Calculated properties

We ran optB88-vdW on Sr₂Ge₄Te₅S (C2/m, no. 12) and found that its unit cell volume is 724.9 Å³ and its number of atoms in the cell is 24.
We ran DFT-r2SCAN on YbTaB₂ (Amm2, no. 38) and found that its unit cell volume is 111.1 Å³, its number of atoms in the cell is 8 and its volume per atom is 13.89 Å³.
We ran DFT-HSE06 on BaSrNi₂Zn₂Ge₄ (C222, no. 21) and found that its unit cell volume is 389.7 Å³ and its number of formula units Z is 2.
We ran rev-vdW-DF2 on VTiNbS6 (Cm) and found that its unit cell volume is 330.5 Å³ and its number of formula units Z is 2.
When Sr2NiAu3Zn4 (Amm2) is calculated with DFT-HSE06, the unit cell volume (Z = 2) is 418.3 Å³ and the volume per atom is 20.92 Å³.
We ran DFT-PBE on CsPbCl₂F (Cmmm, no. 65) and found that its unit cell volume (20 atoms) is 651.3 Å³.
When Ga4PAs2Sb (Cm) is calculated with DFT-PBE, the unit cell volume is 391.4 Å³ and the number of formula units Z is 2.
We ran DFT-r2SCAN on vacancy-ordered double perovskite Rb₂PdI₆ and found that its unit cell volume is 1453 Å³, its number of atoms in the cell is 36 and its volume per atom is 40.36 Å³.
When Au₃Ag (Pmmn, no. 59) is calculated with DFT-r2SCAN, the unit cell volume is 140.4 Å³ and the number of atoms in the cell is 8.
When cubic BaSnO3 (Pm-3m) is calculated with DFT-PBE, the unit cell volume (Z = 1) is 73.50 Å³.
We ran DFT-HSE06 on Rb₃BiS₄ (I4̄3m, no. 217) and found that its unit cell volume (16 atoms) is 545.8 Å³.
When Y2Zn3P4 (P3m1) is calculated with DFT-r2SCAN, the unit cell volume is 180.5 Å³ and the number of atoms in the cell is 9.
We ran DFT-PBEsol on Ni₆In₂N (Fm3̄m, no. 225) and found that its unit cell volume (Z = 4) is 421.9 Å³ and its volume per atom is 11.72 Å³.
When ordered Hf₀.₅Ti₀.₅O₂ (P4̄m2, no. 115) is calculated with r2SCAN+SOC, the unit cell volume is 62.78 Å³ and the number of atoms in the cell is 6.
We ran DFT (LDA) on Ba₃SiSe (Imma, no. 74) and found that its unit cell volume is 809.9 Å³ and its number of atoms in the cell is 20.
When GeH₄ (I4̄3m, no. 217) is calculated with rev-vdW-DF2 (remark: doubtful: two programs disagree under rev-vdW-DF2), the unit cell volume (10 atoms) is 146.0 Å³.
We ran MACE-MPA-0 (machine-learned potential) on Sr2SnGeP4 (I-4) and found that its unit cell volume is 415.5 Å³, its number of formula units Z is 2 and its volume per atom is 25.97 Å³.
We ran DFT-r2SCAN on MnAu (P4/mmm) and found that its unit cell volume (Z = 1) is 32.92 Å³.
When BaYNO (P4/mmm, no. 123) is calculated with WC, the unit cell volume is 71.09 Å³ and the number of formula units Z is 1.
We ran DFT-r2SCAN on Y₃Ag₂Ga₉ (Immm, no. 71) and found that its unit cell volume is 528.6 Å³ and its number of formula units Z is 2.
We ran PET-OMat-S (machine-learned potential) on Cr₆NiPt (Pm3̄, no. 200) and found that its unit cell volume (8 atoms) is 97.01 Å³ and its volume per atom is 12.13 Å³.
When cubic ZrN is calculated with DFT-PBE, the unit cell volume is 96.35 Å³, the number of formula units Z is 4 and the volume per atom is 12.04 Å³.
When V₄Sb₅ (Pmma, no. 51) is calculated with r2SCAN+rVV10, the unit cell volume (18 atoms) is 396.7 Å³.
We ran r2SCAN+rVV10 on tetragonal Ta₅Si₃ and found that its unit cell volume is 502.1 Å³ and its number of atoms in the cell is 32.
We ran HSE06+D3(BJ) on Si2H2Cl4 (P21/c) and found that its unit cell volume is 365.4 Å³ and its number of formula units Z is 2.
When Mn₈Co₅Pd₃ (Pm3̄m, no. 221) is calculated with DFT-r2SCAN, the unit cell volume (Z = 1) is 207.8 Å³ and the volume per atom is 12.99 Å³.
We ran DFT-r2SCAN on YAu4Sn2 (R-3m) and found that its unit cell volume (hexagonal axes, Z = 3) is 463.1 Å³ and its volume per atom is 22.05 Å³.
We ran DFT-PBEsol on MgHgTe₂ (Pmn2₁, no. 31) and found that its unit cell volume is 271.4 Å³ and its number of formula units Z is 2.
When In₂PAs (Cm, no. 8) is calculated with PET-OMat-S+D3(BJ) (machine-learned potential), the unit cell volume is 432.3 Å³ and the number of formula units Z is 4.
When MgH₅S₃O₁₁F₃ (P1, no. 1) is calculated with r2SCAN+rVV10, the unit cell volume (Z = 1) is 266.6 Å³ and the volume per atom is 11.59 Å³.
When Nb6ReAu (Pm-3) is calculated with DFT-r2SCAN, the unit cell volume (8 atoms) is 139.9 Å³ and the volume per atom is 17.49 Å³.
We ran DFT-PBEsol on SnPbGe₆Se₆Te₂ (Pm, no. 6) and found that its unit cell volume (16 atoms) is 388.3 Å³ and its volume per atom is 24.27 Å³.